Computed values

DFT (r2SCAN) run on Pd2AgGa in P4/mmm finished: unit cell volume = 60.81 Å³, number of formula units Z = 1
DFT (PBEsol) run on GaN finished: unit cell volume (4 atoms) = 45.48 Å³
BEEF-vdW run on Y2HfP3 in C2/m finished: unit cell volume = 250.4 Å³, number of formula units Z = 2
r2SCAN+U run on Ni3MnO5 in C2/m finished: unit cell volume (36 atoms) = 354.6 Å³
DFT (r2SCAN) run on rhombohedral Nb₃NpCs₂O₁₂ in No. 166 finished: unit cell volume (hexagonal axes) = 896.4 Å³, number of atoms in the cell = 54
DFT (r2SCAN) run on MgHfF6 in Fm-3m finished: unit cell volume (Z = 4) = 503.0 Å³, volume per atom = 15.72 Å³
optB88-vdW run on trigonal Pb₅C₃Ge₂ in No. 156 finished: unit cell volume (10 atoms) = 243.1 Å³
hybrid DFT (HSE06) run on cubic InSr₃O in No. 221 finished: unit cell volume = 142.3 Å³, number of formula units Z = 1
DFT (r2SCAN) run on tetragonal Cd₂Zn₂SSeTe₂ in No. 81 finished: unit cell volume = 442.1 Å³, number of atoms in the cell = 16
PET-OMAD-S (machine-learned potential) run on trigonal WAlCN in No. 156 finished: unit cell volume (4 atoms) = 46.86 Å³, volume per atom = 11.72 Å³
DFT (r2SCAN) run on monoclinic Ga₄Ca₅SrAs₈ in No. 5 finished: unit cell volume = 892.6 Å³, number of atoms in the cell = 36
GFN1-xTB (tight binding) run on tetragonal AlInP₂ in No. 115 finished: unit cell volume = 95.00 Å³, number of formula units Z = 1
r2SCAN+rVV10 run on orthorhombic UAgRbTe₃ in No. 63 finished: unit cell volume = 812.9 Å³, number of formula units Z = 4
DFT (r2SCAN) run on tetragonal PbIn₂ZnSr in No. 107 finished: unit cell volume = 276.0 Å³, number of atoms in the cell = 10, volume per atom = 27.60 Å³
DFT (r2SCAN) run on Hf3GeO8 in I-42m finished: unit cell volume (Z = 2) = 259.4 Å³, volume per atom = 10.81 Å³
DFT (PBEsol) run on LaTaO2Te2 in R-3m finished: unit cell volume (hexagonal axes, Z = 3) = 353.5 Å³